DFT results

Within r2SCAN, InF3 in C2/m, #12 is found to have a net moment of 0.00 μB/formula unit.